Computed values

Ca10(O2)(PO4)6 in P-3 | r2SCAN meta-GGA | constant-volume heat capacity at 50 K 105 J/(mol K) | constant-volume heat capacity at 100 K 319 J/(mol K) | constant-volume heat capacity at 200 K 584 J/(mol K) | constant-volume heat capacity at 298 K 727 J/(mol K) | constant-volume heat capacity at 600 K 924 J/(mol K) | constant-volume heat capacity at 1000 K 995 J/(mol K)
Rh3Co5 in I-4m2 | PBEsol+DMFT | Sommerfeld parameter γ 102.00 mJ/(mol K²)
ScNi2Al3 in P6/mmm | r2SCAN meta-GGA | E_above_hull 31 meV/atom | cohesive energy Ec 4.67 eV per atom | N(EF) 0.40 per eV per atom | unenhanced Sommerfeld coefficient γ 5.70 mJ/(mol K²) | calculated density 4.56 g/cc
Ta2Pt3S8 in Pbam | r2SCAN meta-GGA | vibrational entropy at 50 K 39 J/(mol K) | vibrational entropy at 100 K 110 J/(mol K) | vibrational entropy at 200 K 250 J/(mol K) | vibrational entropy at 298 K 356 J/(mol K) | vibrational entropy at 600 K 568 J/(mol K) | vibrational entropy at 1000 K 731 J/(mol K)
DyBe13 in Fm-3c | r2SCAN meta-GGA | E_above_hull 0.0 meV/atom | N(EF) 0.17 per eV per atom | unenhanced Sommerfeld coefficient γ 5.7 mJ/(mol K²) | calculated density 3.52 g/cc [experimental value: density 3.459 g/cm³ (X-ray density)]
La6Al2Sn in Immm | r2SCAN meta-GGA | E_above_hull 72 meV/atom | cohesive energy Ec 4.18 eV per atom | N(EF) 0.89 per eV per atom | unenhanced Sommerfeld coefficient γ 18.99 mJ/(mol K²) | calculated density 5.59 g/cc | formation energy with SOC -0.396 eV per atom
Y4InCBi in Cmcm | r2SCAN meta-GGA | E_above_hull 59 meV/atom | cohesive energy Ec 4.87 eV per atom | N(EF) 0.11 per eV per atom | unenhanced Sommerfeld coefficient γ 1.82 mJ/(mol K²) | calculated density 6.17 g/cc | formation energy with SOC -0.746 eV per atom
Zr2NbGe in P4/mmm | r2SCAN meta-GGA | E_above_hull 199 meV/atom | cohesive energy Ec 5.83 eV per atom | N(EF) 0.83 per eV per atom | unenhanced Sommerfeld coefficient γ 7.84 mJ/(mol K²) | calculated density 7.46 g/cc
ScRu2Ga in Fm-3m, on the lattice of ScCu2Ga | PBEsol+DMFT | Sommerfeld parameter γ 13.280 mJ/(mol K²)
L10 PdCd | r2SCAN, harmonic | upper edge divided by lower edge of the lowest-frequency gap in the r2SCAN phonon spectrum (set to 1 without a gap) 1 | zero-point energy (r2SCAN) 22.1 meV/atom | r²SCAN-calculated S_vib at 298 K 81.4 J/(mol K)
Ta6Zn7 in R-3m | r2SCAN meta-GGA | volume V at T = 300 K 15.39 Å³ per atom | density ρ at T = 300 K 12.81 g/cc | static bulk modulus 178 GPa | bulk modulus K at T = 0 K 176 GPa | bulk modulus K at T = 300 K 173 GPa | Cp(300 K) 316 J/(mol K)
Ba8Y3Pt4O18 in Pm-3m | r2SCAN meta-GGA | E_above_hull 1 meV/atom | cohesive energy Ec 5.64 eV per atom | N(EF) 0.41 per eV per atom | unenhanced Sommerfeld coefficient γ 32.0 mJ/(mol K²) | calculated density 6.84 g/cc | formation energy with SOC -2.543 eV per atom